Computed values

orthorhombic ZrPtPdZn [#44]; HSEsol; cell volume (8 atoms): 128.0 Å³
orthorhombic Co2Pt2Cu5 [#44]; PBEsol; unit cell volume: 217.9 Å³; number of atoms in the cell: 18
cubic Fe3Sn [#221]; r2SCAN; cell volume V (4 atoms): 55.96 Å³
thiospinel NiCo2S4; r2SCAN; unit cell volume (Z = 8): 804.2 Å³
rhombohedral La4Co3AlO12 [#167]; r2SCAN+U; unit-cell volume (hexagonal axes): 1328 Å³; number of formula units Z: 6
rhombohedral Cu9S5; r2SCAN+rVV10; unit cell volume (hexagonal axes, Z = 3): 609.0 Å³; volume per atom: 14.50 Å³
tetragonal Ba2Au6SiGe [#99]; r2SCAN; cell volume: 231.8 Å³; number of formula units Z: 1
tetragonal ordered Ga0.75Al0.25P [#115]; LAK; volume of the conventional unit cell (8 atoms): 167.6 Å³; volume per atom: 20.95 Å³
monoclinic MgPbCdSnTe4 [#10]; MACE-MPA-0 (machine-learned potential); unit cell volume: 248.0 Å³; number of formula units Z: 1
orthorhombic Cs3PO4 [#62]; r2SCAN; unit cell volume (Z = 4): 708.2 Å³
tetragonal Ba2SeTe [#123]; r2SCAN0; unit cell volume: 160.9 Å³; number of formula units Z: 1
PdICl [Pc]; r2SCAN+rVV10; unit cell volume: 161.1 Å³; number of atoms in the cell: 6; volume per atom: 26.85 Å³